PBEsol run on InMo3 (Cmmm) finished: volume of the unit cell (Z = 2) = 132.4 Å³, volume per atom = 16.56 Å³
r2SCAN run on RuSSb (P2_1/c) finished: volume of the unit cell (Z = 4) = 222.0 Å³, volume per atom = 18.50 Å³
r2SCAN run on monoclinic Cr5Te8 (C2/m) finished: volume of the unit cell (26 atoms) = 673.1 Å³
TPSS run on SrLaGaO4 (I4mm) finished: volume of the unit cell = 188.3 Å³, number of formula units Z = 2
r2SCAN run on BaS6Sb2Sn (Cc) finished: volume of the unit cell = 1194 Å³, number of atoms in the cell = 40, volume per atom = 29.86 Å³
PBEsol run on Sr2CdTeO6 (C2/m) finished: volume of the unit cell (Z = 2) = 275.4 Å³
PBE run on Mo2Ti (I4/mmm) finished: volume of the unit cell = 95.19 Å³, number of formula units Z = 2
EAM (force field) run on W2Ta (I4/mmm) finished: volume of the unit cell = 98.65 Å³, number of formula units Z = 2, volume per atom = 16.44 Å³